Simulation summary

Crystal & Space group & System & Method & Remark & Highest Γ-point phonon frequency [cm⁻¹] \\
\hline
intermetallic TiNb₂Au₉ & P3̄m1 & - & MACE-MPA-0 (machine-learned potential) & without LO-TO splitting & 139 \\
In₄Te₂SeS & R3m & - & PET-MAD-S 1.6+D3(BJ) (machine-learned potential) & without LO-TO splitting & 249 \\
CuAt & F4̄3m & - & GGA-PBEsol & without LO-TO splitting & 129 \\
intermetallic Cu₅In & P6̄2m & - & GGA-PBEsol & without LO-TO splitting & 232 \\
titanium nitride (TiN) & - & - & BEEF-vdW & without LO-TO splitting & 504 \\
GeSn₉ & R3m & +3% biaxial strain in the (0001) plane, other dimensions held & SevenNet-l3i5 (machine-learned potential) & without LO-TO splitting & 183 \\
FePt3Ni2 & Cmmm & - & EAM (force field) & without LO-TO splitting & 242 \\
CuAuCdGeS₃Te & P1 & at 1 GPa & HSE & without LO-TO splitting & 375 \\
intermetallic Mn₄Pt₄Ni & I4/mmm & - & SevenNet-0 (machine-learned potential) & not the ground state; without LO-TO splitting & 221 \\
Cd₂Cu₂SiGe & P6̄m2 & - & HSE & without LO-TO splitting & 265 \\
H3OBr & R3m & - & rVV10 & doubtful: it relaxed to a cell whose proportions differ from the given one's by over 8%; without LO-TO splitting & 2834 \\
Sn3SiGe4 & Cm & -3% uniaxial strain along [001] & PET-OMat-S (machine-learned potential) & without LO-TO splitting & 326 \\
lithium copper hafnium bromide (LiCuHfBr₆) & R3 & +1.5% shear strain between [1-100] and [0001] & HSE06+D3(BJ) & without LO-TO splitting & 264 \\
copper germanide (Cu₅Ge) & R32 & +1.6% biaxial strain in the (0001) plane & r²SCAN & without LO-TO splitting & 245 \\
molybdenum silicide (Mo₂Si) & I4/mcm & on the lattice of Ta2Si & r²SCAN & without LO-TO splitting & 404 \\
Hg₂SnSiAs₄ & I4̄ & - & PET-MAD-S 1.6 (machine-learned potential) & without LO-TO splitting & 354 \\
Ti₃O₃N₂ & Cm & - & r²SCAN & without LO-TO splitting & 828 \\
hafnium tantalum indium carbide (Hf₂TaInC) & P4/mmm & - & GGA-PBEsol & without LO-TO splitting & 687 \\
zinc indium tin antimonide (ZnIn₂SnSb₄) & I4̄2m & - & DFT-LDA & without LO-TO splitting & 197 \\
InGa₃As₃N & Pm & +3.6% uniaxial strain along [001], other dimensions held & PET-MAD-S 1.6 (machine-learned potential) & without LO-TO splitting & 520 \\
Mo2RuAl3 & P63/mmc & - & MACE-MPA-0 (machine-learned potential) & without LO-TO splitting & 397 \\
HfSn₃SSe₇ & P3m1 & - & rVV10 & without LO-TO splitting & 287 \\
intermetallic RhIr₂Mg₃ & P4/mmm & on the lattice of RhNi2Mg3 & HSE & without LO-TO splitting & 369 \\
Ti4AsSb2Bi & P2/m & - & MACE-MPA-0 (machine-learned potential) & without LO-TO splitting & 254 \\